First-principles data

[r²SCAN+U] Rb3Ag2NiF9 (P-3m1): elastic stiffness constant C11 = 108 GPa, elastic stiffness constant C12 = 51.8 GPa, elastic stiffness constant C13 = 56.8 GPa, elastic stiffness constant C33 = 102 GPa, elastic stiffness constant C44 = 33.2 GPa, elastic stiffness constant C14 = -7.4 GPa
[hybrid DFT (HSE06)] Ti3O3N2 (Cm), manganese atom occupying a titanium lattice site, site 2a at 0.73 0 0.89: (3+/2+) thermodynamic transition level above the valence band edge = 0.11 eV, (3+/2+) thermodynamic transition level below the conduction band edge = 2.86 eV, (2+/+) thermodynamic transition level above the valence band edge = 0.44 eV, (2+/+) thermodynamic transition level below the conduction band edge = 2.54 eV, (+/0) thermodynamic transition level above the valence band edge = 0.94 eV, (+/0) thermodynamic transition level below the conduction band edge = 2.04 eV
[DFT (PBEsol)] Na2TlSbSe4 (I-42m), on the lattice of Na2TlPSe4: computed Eg = 1.4 eV
[Boltzmann equation in r²SCAN, with Pt's mass set to 118.7] pyrochlore Nd2Pt2O7, temperature: 300, mass of: Pt, mass: 118.7: orientation-averaged phonon thermal conductivity at 300 K from the Boltzmann transport equation using r²SCAN and a modified mass for one element = 13.68 W m⁻¹ K⁻¹, maximum directional κL at 300 K from the r2SCAN phonon Boltzmann transport equation with one element's mass modified = 13.68 W m⁻¹ K⁻¹, lowest directional κL at 300 K (r2SCAN, phonon BTE, mass of one element altered) = 13.68 W m⁻¹ K⁻¹, ratio of κph along the most conductive direction to that along the least conductive at 300 K with one element assigned a different mass (Boltzmann transport, r²SCAN meta-GGA) = 1.00, r2SCAN BTE isotope-pure κph at T = 300 K, averaged over directions, with one element assigned a different mass = 13.86 W m⁻¹ K⁻¹, mean relative phonon linewidth at 300 K (BTE, r2SCAN, one element's mass changed) = 1.40 %
[r²SCAN+rVV10] Co2GeTe5 (P63/mmc) (remark: the magnetic order is undecided): maximum atomic magnetic moment μ_max = 0.53 μB, Js = 0.00 T, Fermi-level spin polarization magnitude = 0.00 %, energy advantage of parallel spin alignment over the best alternative arrangement = 0.0 meV per magnetic atom
[r²SCAN+rVV10] FrAuBr3 (I4/mmm): splitting of the top two valence bands = 0.75 eV
[HSEsol] KNaPH (P3m1): computed Eg = 1.7 eV
[GAM] Hg3PbSe4 (P-43m) (remark: doubtful): direction-averaged optical dielectric constant = 10.37, direction-averaged n(0) = 3.220